Calculated properties

Q: What does r2SCAN+rVV10 with HSE06 band edges give for interstitial oxygen in anti-CdCl2-type Cs2O (remark: further charges may be stable)?
A: The zero-phonon line for hole capture in charge state -1 is 1.67 eV and the E_rel (h⁺ capture at q = -1) is 1.49 eV.

Task: estimate the r2SCAN with HSE06 band edges result for a tin substitutional on bismuth in gamma-BiB3O6.
Answer: ZPL of the conduction-band-to-defect transition (initial charge state 0) 2.78 eV, Franck–Condon relaxation energy on electron trapping by the 0 charge state 1.17 eV, average phonon energy for electron capture in charge state 0 73 meV, lower limit of the Huang-Rhys parameter for electron capture at q = 0 15.9, classical CC-diagram barrier to nonradiative electron trapping by a defect of charge 0 0.56 eV and E_em (radiative e⁻ capture, initial charge 0) 1.61 eV

Q: What does hybrid DFT (HSE06) give for a vacant oxygen site in Nb7TaLi8O24 in R3 (site 9b, x/a = 0.02, y/b = 0.67, z/c = 0.22) (remark: further charges may be stable)?
A: The zero-phonon line for hole capture in charge state +1 is 3.99 eV, the E_rel (h⁺ capture at q = +1) is 1.10 eV, the mean phonon energy ħω for hole capture at q = +1 is 73 meV, the lower limit of the Huang-Rhys parameter for hole capture at q = +1 is 15.0, the classical hole capture barrier from the configuration coordinate diagram (initial charge +1) is 1.91 eV and the PL peak position for radiative hole capture by the +1 charge state is 2.89 eV.

Task: estimate the DD-RSH-CAM result for a barium substitutional on silicon in α-Si3N4 (6c site (0.08, 0.51, 0)).
Answer: ZPL of the conduction-band-to-defect transition (initial charge state -1) 3.60 eV, Franck–Condon relaxation energy on electron trapping by the -1 charge state 1.06 eV, average phonon energy for electron capture in charge state -1 89 meV, lower limit of the Huang-Rhys parameter for electron capture at q = -1 11.9, classical CC-diagram barrier to nonradiative electron trapping by a defect of charge -1 1.51 eV and E_em (radiative e⁻ capture, initial charge -1) 2.54 eV

Task: estimate the hybrid DFT (HSE06) result for a nitrogen substitutional on oxygen in monoclinic HfO2 (4e (0.43, 0.17, 0.66)).
Answer: ZPL of the conduction-band-to-defect transition (initial charge state 0) 3.59 eV, Franck–Condon relaxation energy on electron trapping by the 0 charge state 1.32 eV, average phonon energy for electron capture in charge state 0 50 meV, lower limit of the Huang-Rhys parameter for electron capture at q = 0 26.4, classical CC-diagram barrier to nonradiative electron trapping by a defect of charge 0 0.97 eV and E_em (radiative e⁻ capture, initial charge 0) 2.26 eV

Task: estimate the r2SCAN with HSE06 band edges result for Sr vacancy in Ba2SrTeO6 in R-3.
Answer: ZPL of the conduction-band-to-defect transition (initial charge state -1) 3.93 eV, Franck–Condon relaxation energy on electron trapping by the -1 charge state 1.45 eV, average phonon energy for electron capture in charge state -1 50 meV, lower limit of the Huang-Rhys parameter for electron capture at q = -1 29.1, classical CC-diagram barrier to nonradiative electron trapping by a defect of charge -1 1.06 eV and E_em (radiative e⁻ capture, initial charge -1) 2.48 eV

Q: What does r2SCAN with HSE06 band edges give for a vacant arsenic site in Al3CuAs2Se2 in P-4m2 (remark: further charges may be stable)?
A: The zero-phonon line for hole capture in charge state 0 is 1.31 eV, the E_rel (h⁺ capture at q = 0) is 0.38 eV, the mean phonon energy ħω for hole capture at q = 0 is 25 meV, the lower limit of the Huang-Rhys parameter for hole capture at q = 0 is 15.1, the classical hole capture barrier from the configuration coordinate diagram (initial charge 0) is 0.56 eV and the PL peak position for radiative hole capture by the 0 charge state is 0.92 eV.

Q: What does r2SCAN+rVV10 with HSE06 band edges give for a vanadium substitutional on germanium in GeSe2 in Fdd2 (site 16b, x/a = 0.12, y/b = 0.14, z/c = -0.02)?
A: The zero-phonon line for hole capture in charge state -1 is 1.60 eV, the E_rel (h⁺ capture at q = -1) is 0.30 eV, the mean phonon energy ħω for hole capture at q = -1 is 26 meV, the lower limit of the Huang-Rhys parameter for hole capture at q = -1 is 11.6, the classical hole capture barrier from the configuration coordinate diagram (initial charge -1) is 1.41 eV and the PL peak position for radiative hole capture by the -1 charge state is 1.30 eV.

Task: estimate the r2SCAN with HSE06 band edges result for N on Se's site in Mg5SeS4 in I4/mmm (remark: further charges may be stable).
Answer: ZPL of the conduction-band-to-defect transition (initial charge state 0) 2.85 eV, Franck–Condon relaxation energy on electron trapping by the 0 charge state 0.53 eV, average phonon energy for electron capture in charge state 0 38 meV, lower limit of the Huang-Rhys parameter for electron capture at q = 0 13.8, classical CC-diagram barrier to nonradiative electron trapping by a defect of charge 0 2.56 eV and E_em (radiative e⁻ capture, initial charge 0) 2.33 eV

Q: What does r2SCAN with HSE06 band edges give for interstitial O in Li5TlO4 in P42/nmc?
A: The ZPL of the conduction-band-to-defect transition (initial charge state +1) is 2.08 eV, the Franck–Condon relaxation energy on electron trapping by the +1 charge state is 1.42 eV, the average phonon energy for electron capture in charge state +1 is 79 meV and the classical CC-diagram barrier to nonradiative electron trapping by a defect of charge +1 is 0.08 eV.

Task: estimate the r2SCAN+rVV10 with HSE06 band edges result for interstitial H in GaSe2 in P1.
Answer: ZPL of the conduction-band-to-defect transition (initial charge state +1) 0.88 eV, Franck–Condon relaxation energy on electron trapping by the +1 charge state 0.59 eV, average phonon energy for electron capture in charge state +1 44 meV and classical CC-diagram barrier to nonradiative electron trapping by a defect of charge +1 0.03 eV

Q: What does r2SCAN with HSE06 band edges give for magnesium on the silicon site in Mg2SiO4 in Cmc2_1 (remark: further charges may be stable)?
A: The ZPL of the conduction-band-to-defect transition (initial charge state -1) is 4.57 eV, the Franck–Condon relaxation energy on electron trapping by the -1 charge state is 1.38 eV, the average phonon energy for electron capture in charge state -1 is 70 meV, the lower limit of the Huang-Rhys parameter for electron capture at q = -1 is 19.8, the classical CC-diagram barrier to nonradiative electron trapping by a defect of charge -1 is 1.84 eV and the E_em (radiative e⁻ capture, initial charge -1) is 3.19 eV.

Q: What does r2SCAN with HSE06 band edges give for a vacant gallium site in GaCdAsS in R3m?
A: The zero-phonon line for hole capture in charge state +2 is 0.80 eV, the E_rel (h⁺ capture at q = +2) is 0.71 eV, the mean phonon energy ħω for hole capture at q = +2 is 17 meV, the lower limit of the Huang-Rhys parameter for hole capture at q = +2 is 42.7 and the classical hole capture barrier from the configuration coordinate diagram (initial charge +2) is 0.00 eV.

Task: estimate the r2SCAN with HSE06 band edges result for a carbon substitutional on nitrogen in La3ONS2 in C2/m.
Answer: zero-phonon line for hole capture in charge state -1 1.85 eV, E_rel (h⁺ capture at q = -1) 0.57 eV, mean phonon energy ħω for hole capture at q = -1 38 meV, lower limit of the Huang-Rhys parameter for hole capture at q = -1 15.1 and PL peak position for radiative hole capture by the -1 charge state 1.28 eV

Q: What does r2SCAN+rVV10 with HSE06 band edges give for Re on W's site in WMoS4 in Amm2?
A: The zero-phonon line for hole capture in charge state 0 is 1.15 eV, the E_rel (h⁺ capture at q = 0) is 0.20 eV, the mean phonon energy ħω for hole capture at q = 0 is 24 meV, the lower limit of the Huang-Rhys parameter for hole capture at q = 0 is 8.3, the classical hole capture barrier from the configuration coordinate diagram (initial charge 0) is 1.14 eV and the PL peak position for radiative hole capture by the 0 charge state is 0.95 eV.

Task: estimate the hybrid DFT (HSE06) result for a sulfur substitutional on nitrogen in Si2CN4 in Aea2 (site 8b, x/a = 0.03, y/b = 0.09, z/c = 0.06).
Answer: ZPL of the conduction-band-to-defect transition (initial charge state +1) 3.13 eV, Franck–Condon relaxation energy on electron trapping by the +1 charge state 1.43 eV, average phonon energy for electron capture in charge state +1 110 meV, classical CC-diagram barrier to nonradiative electron trapping by a defect of charge +1 0.51 eV, E_em (radiative e⁻ capture, initial charge +1) 1.70 eV and emission bandwidth at room temperature for electron capture by a center of charge +1 0.95 eV

Task: estimate the r2SCAN with HSE06 band edges result for an aluminum substitutional on magnesium in Mg6SeS5 in C2/m (crystallographic position 8j, x/a = 0.24, y/b = 0.33, z/c = 0.75).
Answer: zero-phonon line for hole capture in charge state 0 3.26 eV, E_rel (h⁺ capture at q = 0) 0.62 eV, mean phonon energy ħω for hole capture at q = 0 34 meV, lower limit of the Huang-Rhys parameter for hole capture at q = 0 18.3, classical hole capture barrier from the configuration coordinate diagram (initial charge 0) 2.83 eV and PL peak position for radiative hole capture by the 0 charge state 2.64 eV

Task: estimate the r2SCAN with HSE06 band edges result for oxygen on the fluorine site in ScBa2O3F in I4mm (remark: further charges may be stable).
Answer: ZPL of the conduction-band-to-defect transition (initial charge state 0) 4.07 eV, Franck–Condon relaxation energy on electron trapping by the 0 charge state 0.99 eV, average phonon energy for electron capture in charge state 0 46 meV, lower limit of the Huang-Rhys parameter for electron capture at q = 0 21.6, classical CC-diagram barrier to nonradiative electron trapping by a defect of charge 0 2.40 eV and E_em (radiative e⁻ capture, initial charge 0) 3.08 eV

Q: What does r2SCAN with HSE06 band edges give for a vacant oxygen site in WCa3O6 in R-3 (18f site, fractional coordinates 0.03, 0.19, 0.4) (remark: further charges may be stable)?
A: The zero-phonon line for hole capture in charge state +1 is 3.36 eV, the mean phonon energy ħω for hole capture at q = +1 is 57 meV and the PL peak position for radiative hole capture by the +1 charge state is 2.09 eV.

Task: estimate the r2SCAN with HSE06 band edges result for a tungsten substitutional on antimony in hexagonal perovskite MgBa3Sb2O9.
Answer: zero-phonon line for hole capture in charge state 0 3.95 eV, E_rel (h⁺ capture at q = 0) 1.15 eV, mean phonon energy ħω for hole capture at q = 0 73 meV, lower limit of the Huang-Rhys parameter for hole capture at q = 0 15.8 and PL peak position for radiative hole capture by the 0 charge state 2.80 eV

Task: estimate the r2SCAN+rVV10 with HSE06 band edges result for germanium on the selenium site in orthorhombic GeSe (remark: further charges may be stable).
Answer: ZPL of the conduction-band-to-defect transition (initial charge state 0) 0.79 eV, Franck–Condon relaxation energy on electron trapping by the 0 charge state 0.17 eV, average phonon energy for electron capture in charge state 0 17 meV, lower limit of the Huang-Rhys parameter for electron capture at q = 0 9.6, classical CC-diagram barrier to nonradiative electron trapping by a defect of charge 0 0.57 eV and E_em (radiative e⁻ capture, initial charge 0) 0.62 eV

Q: What does r2SCAN with HSE06 band edges give for an arsenic substitutional on silicon in Be2GeSiP4 in I-4?
A: The zero-phonon line for hole capture in charge state 0 is 1.41 eV, the E_rel (h⁺ capture at q = 0) is 0.18 eV, the mean phonon energy ħω for hole capture at q = 0 is 42 meV, the lower limit of the Huang-Rhys parameter for hole capture at q = 0 is 4.2, the classical hole capture barrier from the configuration coordinate diagram (initial charge 0) is 2.14 eV and the PL peak position for radiative hole capture by the 0 charge state is 1.23 eV.

Task: estimate the r2SCAN with HSE06 band edges result for a hydrogen interstitial in sellaite (MgF2) (remark: further charges may be stable).
Answer: zero-phonon line for hole capture in charge state -1 6.65 eV, E_rel (h⁺ capture at q = -1) 2.99 eV, mean phonon energy ħω for hole capture at q = -1 49 meV, lower limit of the Huang-Rhys parameter for hole capture at q = -1 60.8, classical hole capture barrier from the configuration coordinate diagram (initial charge -1) 1.12 eV and PL peak position for radiative hole capture by the -1 charge state 3.66 eV

Q: What does r2SCAN with HSE06 band edges give for a carbon substitutional on oxygen in monoclinic TiBa2O4 (4e (0.14, 0.68, 0.64)) (remark: further charges may be stable)?
A: The ZPL of the conduction-band-to-defect transition (initial charge state +4) is 2.95 eV, the average phonon energy for electron capture in charge state +4 is 89 meV and the emission bandwidth at room temperature for electron capture by a center of charge +4 is 0.77 eV.